DFT results

| Crystal | Space group | Case | Theory | Remark | Result |
|---|---|---|---|---|---|
| tetragonal Co2PtS3 | #131 | double counting: following, kelvin: 600 | PBEsol+DMFT at 600 K | - | magnetic-ion character at the poorer band edge in DMFT, set to 0 if gapless or if a wide band determines the gap 50 % |
| tetragonal MgBeF4 | #141 | - | PBE0 | - | net magnetization 0.00 Bohr magnetons per atom |
| tetragonal TiNi6Si | #123 | - | DFT (r2SCAN) | - | E_f -0.45 eV atom⁻¹ |
| tetragonal CsHgCl2F | #140 | - | r²SCAN+rVV10 | - | net magnetization 0.00 Bohr magnetons per atom |
| CaMgGe2O6 | R3 | - | DD-r²SCANH with spin-orbit coupling | - | calculated Eg 7.09 eV |
| monoclinic TbSiBO5 | #14 | - | DFT (r2SCAN) | without LO-TO splitting | ω_max(Γ) 1128 cm-1 |
| rhombohedral CdInAlO4 | #160 | - | PBE+D4+U | - | electron effective mass m* 0.22 m_e |
| rhombohedral CrTaC2 | #166 | - | MACE-MPA-0 (machine-learned potential) | - | E_f -0.25 eV atom⁻¹ |
| rhombohedral antimony selenide | #166 | freestanding sheet, 1-layer | MACE-MPA-0+D3(BJ) (machine-learned potential) | - | cleaving energy 0.36 J/m^2 |
| rhombohedral CdNiFe4O8 | #160 | - | r²SCAN+U | - | largest site-resolved magnetic moment 3.96 Bohr magnetons; saturation magnetic polarisation Js 0.89 T; energy change from FM to the most stable non-FM ordering -106 meV per magnetic atom |
| tetragonal lead bromide (PbBr2) | #136 | (100) face, 17.6 Å slab | DFT (PBE) | doubtful: it includes the strain energy of another functional's geometry | surface energy per unit area 0.10 J/m^2 |
| cubic barium zirconate | #221 | - | HSE06+D3 | - | net magnetization 0.00 Bohr magnetons per atom |